{"compound": "Li2CrVSe4", "space_group": "P2/m", "method": "r²SCAN with spin–orbit coupling", "orbital moments (spins along b, V) [μB]": -0.036}
{"compound": "NiRh4CuIn2", "space_group": "P4/mmm, tetragonal", "method": "r²SCAN with spin–orbit coupling", "orbital moments (spins along c, Ni) [μB]": 0.086, "orbital moments (spins along a, Ni) [μB]": 0.090}